Ti5Sn3 (P63/mcm); r²SCAN; unit-cell volume 304.3 Å³; number of formula units Z 2
aluminium (Al) (I4̄3d); rSCAN; unit-cell volume (12 atoms) 206.8 Å³